DFT results

Crystal  Symmetry  Method  Cell volume per atom [A^3/atom]
Mg3Rh4Bi  R-3m  r2SCAN meta-GGA  15.7